Simulation summary

Calculations on the Mn-Al-Sn compound MnAlSn (P4/nmm, tetragonal) with SevenNet-l3i5 (machine-learned potential) yield a volume of the conventional unit cell of 102.6 Å³ and a number of formula units Z of 2.
With DFT (r2SCAN), we obtain for the Y-Mg compound Y3Mg2 (P4/mmm, tetragonal) a unit cell volume (Z = 2) of 289.8 Å³.
Calculations on HfTiB4 (P6/mmm) with PET-OMAD-S (machine-learned potential) yield a volume of the unit cell of 54.39 Å³ and a number of formula units Z of 1.
With DFT (r2SCAN), we obtain for yttrium cobalt germanide (YCo2Ge2) (I4/mmm, tetragonal) a volume of the conventional unit cell of 155.2 Å³ and a number of atoms in the cell of 10.
With DFT (PBEsol), we obtain for indium oxide (In2O3) (C2/m, monoclinic) a unit cell volume of 263.9 Å³ and a number of formula units Z of 4.
Calculations on the V-Fe-Pt compound V2Fe3Pt4 (C2/m, monoclinic) with DFT (r2SCAN) yield a unit cell volume of 250.9 Å³ and a number of atoms in the cell of 18.
With vdW-DF3-opt2, we obtain for Ge2TiSiO8 (Pmmm) a volume of the unit cell of 113.1 Å³ and a number of atoms in the cell of 12.
Calculations on Ni5CoS8 (R-3m) with DFT (r2SCAN) yield a cell volume (hexagonal axes) of 615.7 Å³, a number of atoms in the cell of 42 and a volume per atom of 14.66 Å³.
Calculations on La2OTe2 (C2/m, monoclinic) with DFT (r2SCAN) yield a volume of the conventional unit cell (Z = 4) of 609.8 Å³.
Calculations on Cd2HgZnTe3S (Pmm2) with PBEsol+D3(BJ) yield a unit cell volume (8 atoms) of 229.7 Å³ and a volume per atom of 28.71 Å³.
With DFT (PBEsol), we obtain for silver sulfide (AgS2) (Pa-3, cubic) a unit cell volume (12 atoms) of 227.1 Å³.
Calculations on Bi4B18SeS17 (P-3m1, trigonal) with r²SCAN+rVV10 yield a unit cell volume of 1382 Å³ and a number of atoms in the cell of 80.
With DFT (r2SCAN), we obtain for the Hf-Ti-Zn compound HfTi2Zn3 (P4/mmm, tetragonal) a cell volume V (6 atoms) of 96.08 Å³.
Calculations on the Mg-Pd-Ga compound MgPd2Ga2 (P4/mbm, tetragonal) with DFT (r2SCAN) yield a unit cell volume (Z = 2) of 158.3 Å³.
With DFT (r2SCAN), we obtain for Al5As3Sb2 (I-4m2) a cell volume V (20 atoms) of 507.6 Å³.
With DFT (PBEsol), we obtain for the Ni-Cd compound NiCd2 (I4/mcm, tetragonal) a conventional cell volume of 204.5 Å³ and a number of atoms in the cell of 12.
Calculations on Zn5SSe4 (R3m) with DFT (PBEsol) yield a unit cell volume (hexagonal axes, 30 atoms) of 651.1 Å³.
Calculations on Pb2SSe (P4/nmm, tetragonal) with r²SCAN+rVV10 yield a unit-cell volume (8 atoms) of 220.9 Å³.
Calculations on indium aluminum gallium nitride (In3AlGaN5) (Cm, monoclinic) with DFT (PBEsol) yield a conventional cell volume of 269.8 Å³, a number of formula units Z of 2 and a volume per atom of 13.49 Å³.
With rev-vdW-DF2, we obtain for L21 ZrRu2Sn a unit cell volume of 271.5 Å³, a number of atoms in the cell of 16 and a volume per atom of 16.97 Å³.
With DFT-LDA, we obtain for the Zr-Cu-Ga-Al compound ZrCuGaAl (Pmmm, orthorhombic) a cell volume of 61.48 Å³, a number of formula units Z of 1 and a volume per atom of 15.37 Å³.
With DFT (r2SCAN), we obtain for Ga2S2Te (I4_1md, tetragonal) a conventional cell volume of 521.3 Å³ and a number of formula units Z of 4.
Calculations on TlGaSe2 (I4/mcm) with PET-OMat-S (machine-learned potential) yield a unit cell volume of 442.4 Å³ and a number of atoms in the cell of 16.
With DFT-LDA, we obtain for the Ni-Sn compound NiSn (P6_3/mmc, hexagonal) a unit cell volume (4 atoms) of 65.71 Å³.
Calculations on tantalum molybdenum nitride (TaMoN2) (P6_3/mmc, hexagonal) with DFT (PBE) yield a unit cell volume (Z = 2) of 84.16 Å³.
Calculations on MnAlN2 (P3m1) with DFT (r2SCAN) yield a unit-cell volume of 43.40 Å³ and a number of atoms in the cell of 4.
Calculations on silver calcium gallium telluride (AgCa2GaTe4) (I-42m, tetragonal) with hybrid DFT (HSE06) yield a volume of the conventional unit cell (16 atoms) of 601.3 Å³ and a volume per atom of 37.58 Å³.
Calculations on yttrium rhodium phosphide (YRh5P2) (Immm, orthorhombic) with DFT (r2SCAN) yield a conventional cell volume (Z = 2) of 242.7 Å³.
With r²SCAN+D3(BJ), we obtain for the Pd-Cu-In compound Pd2CuIn (P-6m2, hexagonal) a conventional cell volume (4 atoms) of 62.50 Å³.
Calculations on Er2Zr2O7 (C2/m) with rigid-ion Morse (force field) yield a volume of the conventional unit cell of 363.2 Å³ and a number of formula units Z of 2.
With r²SCAN+rVV10, we obtain for TlMgSbI6 (P312, trigonal) a unit cell volume of 371.8 Å³ and a number of atoms in the cell of 9.
With DFT (r2SCAN), we obtain for Co3RuGa4 (Pmmm) a unit cell volume (Z = 1) of 97.76 Å³.